First-principles data

Sc2GaGe2 (Immm) by r²SCAN => bulk resistivity times mean free path along the axis where the product is largest 24.7 ×10⁻¹⁶ Ω m²